Simulation summary

formula  symmetry  theory  result
C6H20BGaO  P-1  r2SCAN+rVV10  electrons per atom (filled shells, Ga 4s) 0.8; band centre from the valence band top (filled shells, Ga 4s) -4.98 eV; electrons per atom (filled shells, Ga 4p) 1.2; band centre from the valence band top (filled shells, Ga 4p) -3.25 eV; electrons per atom (filled shells, H 1s) 0.8; band centre from the valence band top (filled shells, H 1s) -4.00 eV
Sc4Pt2Sn  P63/mmc  DFT (r2SCAN)  electrons per atom (filled shells, Sn 5p) 3.3; band centre from the Fermi level (filled shells, Sn 5p) -2.73 eV
La8CoAu2  C2/m  DFT (r2SCAN)  electrons per atom (filled shells, La 5d) 2.2; band centre from the Fermi level (filled shells, La 5d) -1.20 eV; electrons per atom (filled shells, La 4f) 0.1; band centre from the Fermi level (filled shells, La 4f) -1.14 eV; electrons per atom (filled shells, Co 3d) 7.9; band centre from the Fermi level (filled shells, Co 3d) -1.70 eV
Ag3SnF8  C222  DFT (r2SCAN)  electrons per atom (filled shells, Ag 4d) 9.7; band centre from the Fermi level (filled shells, Ag 4d) -1.84 eV; electrons per atom (filled shells, Sn 5s) 0.5; band centre from the Fermi level (filled shells, Sn 5s) -8.06 eV; electrons per atom (filled shells, Sn 5p) 0.7; band centre from the Fermi level (filled shells, Sn 5p) -5.85 eV
HfZrNiAs  P21/m  DFT (r2SCAN)  electrons per atom (filled shells, Hf 5d) 3.1; band centre from the Fermi level (filled shells, Hf 5d) -2.34 eV; electrons per atom (filled shells, Zr 4d) 3.2; band centre from the Fermi level (filled shells, Zr 4d) -2.15 eV; electrons per atom (filled shells, Ni 3d) 8.8; band centre from the Fermi level (filled shells, Ni 3d) -2.40 eV
La2AgZn  Pmm2  DFT (r2SCAN)  electrons per atom (filled shells, La 5d) 2.5; band centre from the Fermi level (filled shells, La 5d) -1.60 eV; electrons per atom (filled shells, La 4f) 0.2; band centre from the Fermi level (filled shells, La 4f) -1.17 eV; electrons per atom (filled shells, Ag 4d) 9.7; band centre from the Fermi level (filled shells, Ag 4d) -5.11 eV
Pb2PtF8  C2/m  DFT (r2SCAN)  electrons per atom (filled shells, F 2p) 5.6; band centre from the valence band top (filled shells, F 2p) -3.43 eV
ordered SrMg0.5Zn1.5Ag2  P-4m2  DFT (r2SCAN)  electrons per atom (filled shells, Ag 4d) 9.9; band centre from the Fermi level (filled shells, Ag 4d) -5.16 eV; electrons per atom (filled shells, Zn 3d) 10; band centre from the Fermi level (filled shells, Zn 3d) -7.47 eV
TlPbBiCl6  P-31c  r2SCAN+rVV10  electrons per atom (filled shells, Bi 6s) 2.0; band centre from the valence band top (filled shells, Bi 6s) -9.33 eV; electrons per atom (filled shells, Bi 6p) 1.8; electrons per atom (filled shells, Cl 3p) 5.5; band centre from the valence band top (filled shells, Cl 3p) -2.19 eV
FeP4O12  Pnma  r2SCAN+U  electrons per atom (filled shells, Fe 3d) 5.5; band centre from the valence band top (filled shells, Fe 3d) -5.66 eV; electrons per atom (filled shells, P 3p) 1.1; band centre from the valence band top (filled shells, P 3p) -5.72 eV; electrons per atom (filled shells, O 2p) 5.0; band centre from the valence band top (filled shells, O 2p) -2.88 eV
Zr2PdH2  I4/mmm  DFT (r2SCAN)  electrons per atom (filled shells, Zr 4d) 3.0; band centre from the Fermi level (filled shells, Zr 4d) -2.67 eV; electrons per atom (filled shells, Pd 4d) 9.2; band centre from the Fermi level (filled shells, Pd 4d) -3.83 eV; electrons per atom (filled shells, H 1s) 1.1; band centre from the Fermi level (filled shells, H 1s) -6.22 eV
CoPdPt  C2/m  DFT (r2SCAN)  electrons per atom (filled shells, Co 3d) 7.6; band centre from the Fermi level (filled shells, Co 3d) -2.76 eV; electrons per atom (filled shells, Pd 4d) 9.3; band centre from the Fermi level (filled shells, Pd 4d) -3.07 eV; electrons per atom (filled shells, Pt 5d) 9.0; band centre from the Fermi level (filled shells, Pt 5d) -3.49 eV
PdSi3As2  P1  DFT (r2SCAN)  electrons per atom (filled shells, Pd 4d) 9.1; band centre from the Fermi level (filled shells, Pd 4d) -4.31 eV; electrons per atom (filled shells, Si 3p) 2.6; band centre from the Fermi level (filled shells, Si 3p) -3.87 eV; electrons per atom (filled shells, As 4s) 1.6; band centre from the Fermi level (filled shells, As 4s) -11.36 eV
CrFe2Ir9  P4/mmm  DFT (r2SCAN)  electrons per atom (filled shells, Cr 3d) 5.0; band centre from the Fermi level (filled shells, Cr 3d) -2.54 eV; electrons per atom (filled shells, Fe 3d) 6.5; band centre from the Fermi level (filled shells, Fe 3d) -3.60 eV; electrons per atom (filled shells, Ir 5d) 7.9; band centre from the Fermi level (filled shells, Ir 5d) -3.61 eV
CaHf2WO8  Cmmm  DFT (r2SCAN)  electrons per atom (filled shells, Hf 5d) 1.6; band centre from the valence band top (filled shells, Hf 5d) -3.24 eV; electrons per atom (filled shells, W 5d) 3.0; band centre from the valence band top (filled shells, W 5d) -4.52 eV; electrons per atom (filled shells, O 2p) 5.0; band centre from the valence band top (filled shells, O 2p) -2.41 eV
CsNa2Sb  Pmmn  r2SCAN+rVV10  electrons per atom (filled shells, Cs 5p) 6.0; band centre from the valence band top (filled shells, Cs 5p) -9.56 eV; electrons per atom (filled shells, Sb 5s) 1.8; band centre from the valence band top (filled shells, Sb 5s) -7.54 eV; electrons per atom (filled shells, Sb 5p) 4.7; band centre from the valence band top (filled shells, Sb 5p) -0.65 eV
C4HF3N2O  P21/c  r2SCAN+rVV10  electrons per atom (filled shells, N 2p) 3.4; band centre from the valence band top (filled shells, N 2p) -5.12 eV; electrons per atom (filled shells, F 2p) 5.1; band centre from the valence band top (filled shells, F 2p) -6.25 eV
MgNi5B2  Immm  DFT (r2SCAN)  electrons per atom (filled shells, Ni 3d) 8.8; band centre from the Fermi level (filled shells, Ni 3d) -2.22 eV; electrons per atom (filled shells, B 2p) 2.8; band centre from the Fermi level (filled shells, B 2p) -4.49 eV
Cs2KCoF6  Immm  r2SCAN+U  electrons per atom (filled shells, Cs 5p) 6.0; band centre from the valence band top (filled shells, Cs 5p) -5.19 eV; electrons per atom (filled shells, K 3p) 6.0; band centre from the valence band top (filled shells, K 3p) -10.26 eV; electrons per atom (filled shells, Co 3d) 6.6; band centre from the valence band top (filled shells, Co 3d) -4.20 eV
La3Pd4Al4  Immm  DFT (r2SCAN)  electrons per atom (filled shells, La 5d) 2.2; band centre from the Fermi level (filled shells, La 5d) -2.50 eV; electrons per atom (filled shells, La 4f) 0.2; band centre from the Fermi level (filled shells, La 4f) -2.03 eV; electrons per atom (filled shells, Pd 4d) 9.2; band centre from the Fermi level (filled shells, Pd 4d) -3.62 eV
Sc5Ga2Sb  I4/mcm  DFT (r2SCAN)  electrons per atom (filled shells, Sc 3d) 1.8; band centre from the Fermi level (filled shells, Sc 3d) -1.46 eV; electrons per atom (filled shells, Ga 4s) 1.2; band centre from the Fermi level (filled shells, Ga 4s) -6.50 eV; electrons per atom (filled shells, Ga 4p) 2.8; band centre from the Fermi level (filled shells, Ga 4p) -1.99 eV
BaPtSb  P63/mmc  r2SCAN+rVV10  electrons per atom (filled shells, Ba 5p) 6.0; band centre from the Fermi level (filled shells, Ba 5p) -13.24 eV; electrons per atom (filled shells, Pt 5d) 9.3; band centre from the Fermi level (filled shells, Pt 5d) -2.71 eV; electrons per atom (filled shells, Sb 5s) 1.7; band centre from the Fermi level (filled shells, Sb 5s) -9.31 eV
Ag2Ga4Al3  P-1  DFT (r2SCAN)  electrons per atom (filled shells, Al 3p) 2.0; band centre from the Fermi level (filled shells, Al 3p) -4.30 eV
Rb2CaSi4O10  P-1  DFT (r2SCAN)  electrons per atom (filled shells, Rb 4p) 6.0; band centre from the valence band top (filled shells, Rb 4p) -8.63 eV; electrons per atom (filled shells, Si 3p) 0.9; band centre from the valence band top (filled shells, Si 3p) -4.57 eV; electrons per atom (filled shells, O 2p) 5.2; band centre from the valence band top (filled shells, O 2p) -2.57 eV